First-principles data

crystal; space group; method; result
Na3BiS4; I-42m; DFT-PBEsol; "unit cell volume 471.6 Å³; number of atoms in the cell 16"
Zn2GeSn3O6; Cm; DFT-HSE06; "unit cell volume 397.3 Å³; number of formula units Z 2"
Cs2PbCdBr5Cl; Pmmm; DFT-r2SCAN; "unit cell volume 373.8 Å³; number of atoms in the cell 10; volume per atom 37.38 Å³"
Hf3Ag; P4/mmm; DFT (LDA); cell volume V (4 atoms) 77.88 Å³
ZrTaGaC; P-3m1; DFT-r2SCAN; "unit cell volume (8 atoms) 124.2 Å³; volume per atom 15.53 Å³"
C10H6F6N2O2; P-1; HSE06+D3(BJ); "unit cell volume 270.3 Å³; number of formula units Z 1"
Ca2LaS3; P-3m1; MS-PBEl; "unit cell volume 146.7 Å³; number of formula units Z 1"
PbF2; Fm-3m; r2SCAN0; "unit cell volume 205.7 Å³; number of atoms in the cell 12; volume per atom 17.14 Å³"
AgAl; Pm-3m; r2SCAN+rVV10; "cell volume V 32.41 Å³; number of atoms in the cell 2"
Ba3Zn2Al2; Pbcm; DFT-r2SCAN; unit-cell volume (28 atoms) 873.9 Å³
TiWO4; Pnc2; DFT-PBEsol; unit-cell volume (Z = 2) 128.6 Å³
YPtSi3; Cmmm; DFT-r2SCAN; "unit cell volume 359.8 Å³; number of formula units Z 4; volume per atom 17.99 Å³"
AuCu2In; I-4m2; DFT-HSE06; "unit cell volume 125.6 Å³; number of atoms in the cell 8"
α-tungsten trioxide; P4/ncc; PET-OMat-S (machine-learned potential); "unit cell volume (16 atoms) 229.5 Å³; volume per atom 14.35 Å³"
MoReS2Se2; P3m1; rev-vdW-DF2; "conventional cell volume 113.0 Å³; number of formula units Z 1; volume per atom 18.84 Å³"
SrCrF4; P4/mmm; r2SCAN+U; "unit cell volume 194.2 Å³; number of formula units Z 2"
CdHgSSe; Pmm2; RPBE; "volume of the unit cell 118.2 Å³; number of atoms in the cell 4; volume per atom 29.56 Å³"
orthorhombic lithium magnesium nitride; -; DFT-r2SCAN; "unit-cell volume 123.7 Å³; number of formula units Z 4; volume per atom 10.31 Å³"
half-Heusler ScAuSn; F-43m; DFT-r2SCAN; "unit cell volume 270.4 Å³; number of atoms in the cell 12; volume per atom 22.53 Å³"
Sc3SeTe2; Immm; MACE-MPA-0 (machine-learned potential); "unit cell volume 285.8 Å³; number of formula units Z 2"
Sr2Mn2SiGe; Pmm2; DFT-PBEsol; "cell volume V 143.5 Å³; number of formula units Z 1; volume per atom 23.92 Å³"
Al9Si2O16(BO3); Pmn21; r2SCAN0; "unit cell volume 649.1 Å³; number of atoms in the cell 62; volume per atom 10.47 Å³"
Ba2GdInSe5; Cmc21; DFT-PBEsol; "cell volume V (36 atoms) 1045 Å³; volume per atom 29.03 Å³"
hcp silver; P63/mmc; PBE+D3; unit cell volume (2 atoms) 33.81 Å³